Calculated properties

r²SCAN+rVV10 gives C9H20LiN3O2S [No. 2] a mean electron effective mass of 27.00 m_e. r²SCAN gives La3Si5 [No. 63] an absorption of a small sphere in water (400 to 700 nm) of 14 μm²/μm³ and an absorption of a small sphere in water (700 to 1350 nm) of 6.5 μm²/μm³. r²SCAN+rVV10 with HSE06 band edges predicts that a selenium substitutional on tellurium in BaTe2 [No. 140] has a unpaired electrons (charge 0) of 0.00 and a unpaired electrons (charge -1) of 1. HSE gives LuTaSe4 [No. 13] (at 2 GPa) a calculated smallest direct gap of 1.228 eV. r²SCAN+rVV10 gives Ba4Fe6O12(SeO4) [I-43m] a largest atomic moment of 3.47 μB, a magnetisation of 0.00 T and a lead of parallel spins over the best other order of -501 meV per magnetic atom. r²SCAN+rVV10 gives Ag(O2)F [No. 4] a field gradient Vzz (Ag) of -6.22 ×10²¹ V/m², a field gradient's asymmetry (Ag) of 0.89, a field gradient Vzz (F) of -7.68 ×10²¹ V/m² and a field gradient's asymmetry (F) of 0.69. r²SCAN predicts that Ra3Y2O5Cl2 [No. 139] has a distance to the next valence band of 0.00 eV. HISS+SOC gives TiTa [No. 59] a calculated band gap of 0.00 eV.